Calculated properties

* LiNi4O5 (C2/m): r2SCAN+U volume of the unit cell 177.4 Å³, number of atoms in the cell 20
* Ga2NP (P3m1): MACE-MPA-0+D3(BJ) (machine-learned potential) unit cell volume (12 atoms) 186.0 Å³
* CuAl₃ (Cmmm, No. 65): EAM (force field) cell volume (Z = 2) 124.1 Å³
* wurtzite CdS (P63mc): DFT-LDA unit cell volume 97.72 Å³, number of formula units Z 2
* P₂Te₃ (R3̄m, No. 166): r2SCAN+D4 unit-cell volume (hexagonal axes) 391.6 Å³, number of formula units Z 3
* SrSn₂Se₅ (Cmcm, No. 63): r²SCAN unit cell volume (Z = 4) 860.8 Å³
* pyrite-type PbO₂: MS1 unit cell volume 158.6 Å³, number of atoms in the cell 12
* Ti8GeBi2 (C2/m): r²SCAN unit cell volume 398.4 Å³, number of formula units Z 2
* ThPb (P63/mmc): r²SCAN cell volume 136.1 Å³, number of formula units Z 2, volume per atom 34.02 Å³
* ordered Cd₀.₇₅Zn₀.₂₅O (Pm3̄m, No. 221): GGA-PBE unit cell volume 103.6 Å³, number of atoms in the cell 8
* K₃H₂F (Immm, No. 71): HSE cell volume (12 atoms) 256.6 Å³
* MnZnF₄ (I4₁/a, No. 88): GGA-PBE (remark: not the ground state) conventional cell volume (24 atoms) 292.9 Å³, volume per atom 12.20 Å³